compound & space group & case & theory & remark & result \\
\hline
Al$_7$BN$_8$ & Cm & V$_{N}$ center, Wyckoff position 2a (0.42, 0, 0.67) & HSE06 & - & transition level above valence band (0/-1) 4.42 eV; transition level below conduction band (0/-1) 0.64 eV \\
Rh$_2$BaSi$_9$ & C2/c & V$_{Rh}$ center, reduced coordinates (0, 0.57, 0.25), position 4e & r2SCAN with HSE06 band edges & further charges may be stable & transition level above valence band (0/-1) 0.34 eV; transition level below conduction band (0/-1) 0.00 eV \\
SrSnTeO6 & P312 & Al on Sn's site & r2SCAN with HSE06 band edges & further charges may be stable & transition level above valence band (0/-1) 1.86 eV; transition level below conduction band (0/-1) 2.73 eV \\
amorphous O$_{66.67}$Ge$_{33.33}$ & - & Ru$_{Ge}$ center, mean value for the sites sampled & HSE06 & this method failed its lab check; a learned potential made the glass; often metastable & transition level above valence band (-1/-2) 5.69 eV; transition level below conduction band (-1/-2) -0.46 eV \\
zirconium oxide & Pca2$_1$ & K$_{Zr}$ center & DD-RSH-CAM & - & transition level above valence band (0/-1) 1.85 eV; transition level below conduction band (0/-1) 4.59 eV; transition level above valence band (-1/-3) 2.37 eV; transition level below conduction band (-1/-3) 4.07 eV \\
SnMgAg$_2$S$_4$ & I$\bar{4}$ & Ag$_{Mg}$ center & HSE06 & - & transition level above valence band (+1/0) 0.05 eV; transition level below conduction band (+1/0) 1.88 eV; transition level above valence band (0/-1) 0.49 eV; transition level below conduction band (0/-1) 1.43 eV \\
NaCsTe & P4/nmm & H$_{i}$ center & HSE06 & - & transition level above valence band (+1/-1) 1.55 eV; transition level below conduction band (+1/-1) 1.34 eV \\
Mg$_4$Bi$_2$O$_9$ & P$\bar{3}$c1 & Bi$_{i}$ center & r2SCAN with HSE06 band edges & further charges may be stable & transition level above valence band (+4/+3) 0.80 eV; transition level below conduction band (+4/+3) 2.04 eV; transition level above valence band (+3/+2) 1.77 eV; transition level below conduction band (+3/+2) 1.08 eV; transition level above valence band (+2/+1) 2.38 eV; transition level below conduction band (+2/+1) 0.47 eV \\
AgAl3As2Te2 & P-4m2 & As on Al's site, site 2f at 0.5 0.5 0.28 & HSE06 & further charges may be stable & transition level above valence band (0/-2) 1.24 eV; transition level below conduction band (0/-2) 0.30 eV \\
SrCa8As6 & R-3 & Se on As's site & r2SCAN+rVV10 with HSE06 band edges & further charges may be stable & transition level above valence band (+1/0) 1.99 eV; transition level below conduction band (+1/0) 0.06 eV \\
AlInAg$_2$O$_4$ & P$\bar{3}$m1 & Mg$_{Al}$ center & r2SCAN with HSE06 band edges & further charges may be stable & transition level above valence band (0/-1) 0.46 eV; transition level below conduction band (0/-1) 1.58 eV \\
Ca$_2$Ge$_3$O$_8$ & C2/m & N$_{O}$ center, Wyckoff site 4i, x = 0.1, y = 0, z = 0.4 & HSE06 & further charges may be stable & transition level above valence band (0/-1) 1.99 eV; transition level below conduction band (0/-1) 3.07 eV \\
ZrOTe & P4/nmm & Te$_{i}$ center & HSE06 & - & transition level above valence band (+2/+1) 1.12 eV; transition level below conduction band (+2/+1) 0.17 eV; transition level above valence band (+1/0) 1.25 eV; transition level below conduction band (+1/0) 0.04 eV \\
YZnAsO & P4/nmm & Y on Zn's site & r2SCAN with HSE06 band edges & - & transition level above valence band (+1/-1) 1.18 eV; transition level below conduction band (+1/-1) 0.61 eV; transition level above valence band (-1/-2) 1.60 eV; transition level below conduction band (-1/-2) 0.20 eV; transition level above valence band (-2/-3) 1.66 eV; transition level below conduction band (-2/-3) 0.14 eV \\
diamond cubic silicon & Fd$\bar{3}$m & V$_{Si}$–Bi$_{Si}$ complex & HSE06 & at or just beyond a band edge in HSE06 & transition level above valence band (+2/+1) -0.01 eV; transition level below conduction band (+2/+1) 1.16 eV; transition level above valence band (-1/-2) 1.14 eV; transition level below conduction band (-1/-2) 0.01 eV \\
MgZn2S3 & Imm2 & Mg vacancy & r2SCAN with HSE06 band edges & - & transition level above valence band (-1/-2) 1.68 eV; transition level below conduction band (-1/-2) 2.01 eV \\